Calculations on Rb$_2$PbF$_6$ (rubidium hexafluoroplumbate(IV)) [P$\bar{3}$m1] with HSE yield a calculated least direct gap of 5.67 eV, a calculated band gap with spin-orbit coupling of 5.66 eV and a calculated least direct gap with spin-orbit coupling of 5.67 eV.
With HSE, we obtain for BaAl$_2$(P$_2$O$_7$)$_2$ [P$\bar{1}$] a calculated least direct gap of 7.56 eV and a calculated band gap with spin-orbit coupling of 7.48 eV.
Calculations on ordered Ba$_{0.5}$Sr$_{0.5}$O [R$\bar{3}$m] with HSE yield a calculated least direct gap of 4.00 eV.
With HSE, we obtain for Mg$_2$HgZnS$_4$ [I$\bar{4}$2m] a calculated least direct gap of 2.79 eV, a calculated band gap with spin-orbit coupling of 2.77 eV and a calculated least direct gap with spin-orbit coupling of 2.77 eV.
With HSE, we obtain for La$_3$NbO$_4$Se$_2$F$_2$ [Pnma] a calculated least direct gap of 2.66 eV and a calculated band gap with spin-orbit coupling of 2.60 eV.
Calculations on Rb$_2$KPdO$_2$ [Pnnm] with r2SCAN+rVV10 yield a calculated least direct gap of 0.37 eV.
With HSE, we obtain for C4P2F12 [P-1] a calculated least direct gap of 5.28 eV.
With HSE, we obtain for BaCu$_4$VO(PO$_4$)$_4$ [P42$_1$2] a calculated least direct gap of 3.36 eV.
Calculations on BaP$_4$O$_{11}$ [P2$_1$/c] with HSE yield a calculated least direct gap of 7.15 eV and a calculated band gap with spin-orbit coupling of 7.15 eV.
Calculations on ordered Ga$_{0.25}$Al$_{0.75}$Sb [Pmn2$_1$] with HSE06+D3 yield a calculated least direct gap of 1.46 eV, a calculated band gap with spin-orbit coupling of 1.11 eV, a density of 4.72 g/cm³ and an energy above competing phases of 13 meV/atom.
With HSE, we obtain for Sc$_2$SnTe$_4$ [Pnma] a calculated least direct gap of 1.37 eV.
With HSE, we obtain for Zn$_5$OS$_4$ [I$\bar{4}$m2] a calculated least direct gap of 2.79 eV.